Ga2 S2 Se1 (Cc) / r2SCAN / volume of the conventional unit cell (20 atoms): 459.6 Å³
O12 Sc6 Ta1 (R-3) / MACE-MPA-0 (machine-learned potential) / cell volume V (hexagonal axes, 57 atoms): 675.4 Å³
LiCrSi2O6 (C2/c) / r2SCAN+U / cell volume (40 atoms): 408.4 Å³
As2 Co2 O5 (C2/c) / r2SCAN+U / unit-cell volume (36 atoms): 476.6 Å³
C10H17 (P-1) / HSE06+D3 / unit cell volume: 420.1 Å³ / number of formula units Z: 2
Na1 O6 Ta1 Te1 (Imma) / r2SCAN / unit cell volume (Z = 4): 540.7 Å³ / volume per atom: 15.02 Å³
K2 O5 Sr1 W1 (P4mm) / r2SCAN / cell volume V: 140.0 Å³ / number of atoms in the cell: 9
La2 Mg1 Sr1 (Pmm2) / r2SCAN / cell volume: 148.4 Å³ / number of formula units Z: 1
ordered K0.3Li0.7BeP (Pm) / r2SCAN+rVV10 / unit cell volume (60 atoms): 1008 Å³
lanthanum sulfide (La2S3) (R-3c) / r2SCAN / cell volume (hexagonal axes, Z = 6): 894.1 Å³ / volume per atom: 29.80 Å³
Ga2 S1 Te2 (Imm2) / LDA / unit-cell volume (10 atoms): 267.7 Å³
Cd5 S3 Se2 (R3m) / PBEsol / unit cell volume (hexagonal axes): 784.2 Å³ / number of formula units Z: 3
ordered Ge0.5Sn0.5O2 (P6_3) / SevenNet-0 (machine-learned potential) / unit-cell volume: 256.8 Å³ / number of atoms in the cell: 12
B4 Sc1 (P4/mbm) / r2SCAN / unit cell volume (20 atoms): 187.6 Å³
cubic perovskite strontium metasilicate / rigid-ion Morse (force field) / cell volume (5 atoms): 52.28 Å³
Ca2 O2 Sb2 Se3 (C2/m) / WC / unit cell volume (Z = 2): 384.8 Å³ / volume per atom: 21.38 Å³